Simulation summary

| formula | symmetry | method | ΔH_f [eV per atom] |
|---|---|---|---|
| InGa5Sn4 | P4/mmm | r²SCAN | 0.20 |
| Ni₃OF₅ | No. 1 | r2SCAN+U | -1.99 |